Simulation summary

tetragonal magnesium beryllium zinc oxide (MgBeZn₂O₄) [I-42m] by HSE -> cell volume V (16 atoms) 166.9 Å³, volume per atom 10.43 Å³
BaCa2Zn2Ga2 [R-3m] by r²SCAN -> volume of the unit cell (hexagonal axes) 563.7 Å³, number of atoms in the cell 21
Ag [Im-3m] by DFT-LDA -> unit cell volume (2 atoms) 32.30 Å³
triclinic indium tin oxide (In₂SnO₅) [P-1] by r2SCAN+rVV10 -> unit cell volume 393.9 Å³, number of atoms in the cell 32, volume per atom 12.31 Å³